Simulation summary

Within HSE, a native N interstitial neighboring a Si-for-Al substitution (N_i–Si_Al) in w-AlN (remark: shallow levels aren't counted) is found to have an upper limit of the stable charge-state range of 2 e.
O vacancy in HfO2 (Pca21) was studied in HSE (remark: shallow levels aren't counted), where its upper limit of the stable charge-state range equals 2 e and its lowest stable q equals -2 e.
Within HSE, an interstitial H atom neighboring an O-for-P substitution (H_i–O_P) in zinc-blende GaP (F-43m) (remark: shallow levels aren't counted) is found to have an upper limit of the stable charge-state range of 2 e and a lowest stable q of 0 e.
Within HSE, an interstitial Cl atom neighboring substitutional Sb (Cl_i–Sb_Si) in diamond cubic Si (Fd-3m) (remark: Sb_Si–Cl_i(+2) is lower with its parts further apart; shallow levels aren't counted) is found to have an upper limit of the stable charge-state range of 2 e.
A native Ga interstitial neighboring an In-for-Ga substitution (Ga_i–In_Ga) in β-Ga2O3 (C2/m) was studied in HSE (remark: shallow levels aren't counted), where its upper limit of the stable charge-state range equals 3 e and its lowest stable q equals 1 e.
Within HSE, the N vacancy neighboring an As-for-N substitution (VN–AsN) in wurtzite GaN (P63mc) (remark: shallow levels aren't counted) is found to have an upper limit of the stable charge-state range of 3 e and a lowest stable q of -1 e.